DFT results

Within GGA-PBEsol, rhombohedral AgGa₂La (R-3m, rhombohedral) is found to have a cell volume V (hexagonal axes) of 260.6 Å³ and a number of formula units Z of 3.

Within HSE, monoclinic Li₅Lu (C2/m, monoclinic) is found to have a cell volume V of 265.8 Å³ and a number of atoms in the cell of 12.

monoclinic AlH₂Na₃O₉P₂ (C2/m, monoclinic) was studied in r²SCAN, where its cell volume V (Z = 4) equals 748.0 Å³.

orthorhombic AgBaLaS₃ (Cmcm, orthorhombic) was studied in r²SCAN, where its cell volume V (Z = 4) equals 633.9 Å³.

Within PBE+D3(BJ), Janus SSeSn is found to have a cell volume V (Z = 1) of 72.07 Å³.

Within r²SCAN+U, cubic FeO₆Sc₃ (Ia-3, cubic) is found to have a cell volume V (Z = 8) of 924.0 Å³ and a volume per atom of 11.55 Å³.

InGa2AlP4 (P-4m2) was studied in PET-OMAD-S (machine-learned potential), where its cell volume V equals 171.6 Å³ and its number of formula units Z equals 1.

trigonal Cu₂LaMgZn₂ (P-3m1, trigonal) was studied in SevenNet-0 (machine-learned potential), where its cell volume V (6 atoms) equals 113.0 Å³.

triclinic Cu₆Pt₅ (P1, triclinic) was studied in r²SCAN, where its cell volume V (Z = 1) equals 147.3 Å³.

Within LDA, half-Heusler NiSbY is found to have a cell volume V (Z = 4) of 238.3 Å³.

monoclinic C₂Nb₅ (C2/c, monoclinic) was studied in r²SCAN, where its cell volume V equals 414.4 Å³, its number of formula units Z equals 4 and its volume per atom equals 14.80 Å³.

Within MACE-MPA-0 (machine-learned potential), monoclinic BGa₂Ti₂Y₂ (C2/m, monoclinic) is found to have a cell volume V (14 atoms) of 280.5 Å³.

Within r²SCAN, Ti3Ge (Pm-3m) is found to have a cell volume V of 63.84 Å³, a number of atoms in the cell of 4 and a volume per atom of 15.96 Å³.

Within WC, tetragonal Li₂Se₄SnSr (I-42m, tetragonal) is found to have a cell volume V (16 atoms) of 403.5 Å³.

AlSb was studied in GGA-PBEsol, where its cell volume V (Z = 4) equals 234.7 Å³.

Li2BeF4 (R-3) was studied in PBE0, where its cell volume V (hexagonal axes, Z = 18) equals 1370 Å³.